Simulation summary

r2SCAN+rVV10 predicts that AgAlSnSe₄ [#82] (at 300 kelvin) has a cubic anharmonic force as a percentage of the harmonic force at classical thermal displacements of 19, a % of heat-carrying phonon scattering from 4ph processes of 19 and a percentage contribution of tunneling to thermal conductivity of 3.

r2SCAN with HSE06 band edges gives the H interstitial (Hᵢ) in Na₃SbO₃ [#217] a number of unpaired spins in charge state +1 of 0.00, a number of unpaired spins in charge state 0 of 1 and a number of unpaired spins in charge state -1 of 0.00.

r2SCAN+U gives CrMoO₃ [#148] a mean atomic volume of 10.8 Å^3/atom.

r2SCAN+rVV10 with HSE06 band edges gives a P dopant on a S site (PS) in Bi₂AsS₂ [#12] (4i site, fractional coordinates 0.47, 0, 0.76, growth regime where this defect forms most readily) a defect formation energy at the valence band maximum (q = 0) of 0.91 eV and a defect formation energy at the valence band maximum (q = -1) of 0.92 eV.

DFT (PBEsol) gives a (100)-oriented slab of TaWMo (ca. 13 Å thick, outermost molybdenum exchanged for titanium) a workfunction of 3.95 eV.

r2SCAN with HSE06 band edges predicts that ZrO₂ with a crystalline HfMoC₂ overlayer, with 7 interfacial O atoms per nm² (remark: a learned potential made the glass; doubtful) has a p-SBH of 3.889 eV.

r2SCAN+U+rVV10 predicts that KCu₂MnCl₆ [#15] has an intraband plasma frequency of 0.43 eV, an rms band velocity at the Fermi level of 0.48 ×10⁵ m/s, a product of electrical resistivity ρ and carrier mean free path λ of 141 ×10⁻¹⁶ Ω m², a plasma frequency along the direction where it is lowest of 0.26 eV, an ω_p,max of 0.56 eV and a ρλ along the most favorable axis of 84.2 ×10⁻¹⁶ Ω m².

r2SCAN+rVV10 predicts that C₁₀H₁₁BrO₂ [#4] has a formation energy of -0.16 eV atom⁻¹.

r2SCAN meta-GGA predicts that Ca₄Cu₃Ga [#25] has an ε_2 at 3 eV excluding the intraband (Drude) term of 4.5 and an ε_2 at 5 eV excluding the intraband (Drude) term of 3.2.

r2SCAN+rVV10 predicts that La6Ge2NS [P21/c] has an energy above the ground-state hull of 27 meV atom⁻¹, a cohesive energy of 5.39 eV atom⁻¹ and a volumetric mass density of 6.14 g/cm³.

r2SCAN meta-GGA predicts that CsRbCdBe₂O₄ [#8] has a formation energy of -1.91 eV atom⁻¹.

mBEEF gives the (112̄0) ordered Hf₀.₅Ti₀.₅N surface [#194] (7.7 Å thick) a theoretical band-gap energy of 0.00 eV.

r2SCAN with HSE06 band edges predicts that a Se vacancy defect (VSe) in Cu₂HgSiSe₃S [#8] (Wyckoff 2a (0.64, 0, 0.21), at the chemical potential limit that most favors the defect) has a defect formation energy at the valence band maximum (q = +2) of 1.20 eV, a defect formation energy at the valence band maximum (q = +1) of 2.14 eV, a defect formation energy at the valence band maximum (q = 0) of 1.38 eV, a defect formation energy at the valence band maximum (q = -1) of 2.32 eV and a defect formation energy at the valence band maximum (q = -2) of 3.71 eV.

r2SCAN+rVV10 gives Cs₂RbTl₃I₆ [#12] a formation energy of -1.21 eV atom⁻¹.

strained cells' stresses (r2SCAN) gives AuScS₂ [#166] (temperature: 600, bands: hse06, carriers: holes, doping: 19) a longitudinal modulus C_L as entered in AMSET of 96 GPa.

r2SCAN meta-GGA predicts that Mg₄SnSiO₈ [#216] (remark: without LO-TO splitting) has a highest Γ-point phonon frequency of 805 cm^-1.

r2SCAN+rVV10 predicts that Ba₄As₂Se [#227] has a modulus of elasticity in shear of 4.3 GPa, a Young's modulus of 12.3 GPa, a ν of 0.43, a volumetric mass density of 4.08 g/cm³, a bulk modulus of elasticity of 27.7 GPa and a universal anisotropic index of 5.0.

r2SCAN+rVV10 gives InAl₂As₃ [#9] a root mean square displacement (RMSD) of In along the crystallographic a axis at 298 K of 0.102 angstrom, a root mean square displacement (RMSD) of In along the crystallographic b axis at 298 K of 0.102 angstrom, a root mean square atomic displacement (In, ∥ c, 298 K) of 0.105 angstrom, a root mean square displacement (RMSD) of Al along the crystallographic a axis at 298 K of 0.095 angstrom, a root mean square displacement (RMSD) of Al along the crystallographic b axis at 298 K of 0.095 angstrom and a root mean square atomic displacement (Al, ∥ c, 298 K) of 0.097 angstrom.

r2SCAN meta-GGA gives SrEuGe₂N₄ [#82] an energy above the ground-state hull of 37 meV atom⁻¹, a cohesive energy of 4.57 eV atom⁻¹ and a volumetric mass density of 6.44 g/cm³.

HSE06 hybrid DFT predicts that C₉H₁₂BIO₅ [#2] has a theoretical minimum vertical gap between the valence and conduction bands of 4.35 eV, a theoretical band gap in the presence of spin-orbit coupling of 4.30 eV and a theoretical min. direct gap (incl. SOC) of 4.31 eV.

r2SCAN meta-GGA gives Ba3Rh4Sn4 [I-43m] a λ at the reflectance dip of 410 nm and a reflectance at the dip minimum of 40 %.

r2SCAN+rVV10 predicts that Rb3Zr2P5S18 [Cc] has a ΔE(VB1–VB2) of 0.00 eV.

r2SCAN meta-GGA gives CuAu₄Si [#123] a density of states at the Fermi level with spin-orbit coupling of 0.40 per eV per atom.

r2SCAN+rVV10 gives BaMn₂Sb₂ [#139] an elastic constant C11 of 86.4 GPa, an elastic constant C12 of 16.0 GPa, an elastic constant C13 of 29.8 GPa, an elastic constant C33 of 58.9 GPa, an elastic constant C44 of 20.3 GPa and an elastic constant C66 of 23.1 GPa.